Mo2RuN3 (P-6m2) by PET-OMat-S (machine-learned potential) → cell volume V (6 atoms) 61.92 Å³
Mg3HgSe4 (Pm-3m) by DFT-HSE06 → cell volume V 171.4 Å³, number of formula units Z 1, volume per atom 21.42 Å³
CeCs2F6 (Fm-3m, no. 225) by DFT-r2SCAN → cell volume 831.6 Å³, number of atoms in the cell 36
LuTlS2 (R-3m, no. 166) by DFT-r2SCAN → cell volume V (hexagonal axes) 300.7 Å³, number of formula units Z 3
Y2SO6 (I-42m, no. 121) by AM05 → volume of the conventional unit cell (18 atoms) 226.8 Å³
Nb3C (Cmcm, no. 63) by DFT-PBEsol → unit cell volume 224.7 Å³, number of atoms in the cell 16
TaPF (Cmmm, no. 65) by PW91 → unit cell volume (Z = 4) 198.4 Å³
CBrAs (R3m, no. 160) by HSE06+D3 → cell volume V (hexagonal axes, 9 atoms) 303.9 Å³, volume per atom 33.77 Å³
Ru2Nb2V3Ta (Fmmm, no. 69) by DFT-HSE06 → unit-cell volume 473.6 Å³, number of atoms in the cell 32, volume per atom 14.80 Å³
AlB3As4 (P-43m, no. 215) by PET-OMAD-S (machine-learned potential) → conventional cell volume (Z = 1) 127.2 Å³
cubic perovskite lanthanum titanium trioxide by DFT-r2SCAN → unit cell volume 60.85 Å³, number of formula units Z 1
In3GaN3As (P3m1) by PET-OMAD-S (machine-learned potential) → unit cell volume 135.6 Å³, number of formula units Z 1, volume per atom 16.95 Å³